Simulation summary

Formula; Space group; System; Theory; Mean width of the phonons, as a share of their frequency, at 300 K by the Boltzmann equation in HSE06 [%]
In2Ca2S5; Pnma, #62; temperature: 300; Boltzmann equation in the hybrid HSE06; 8.33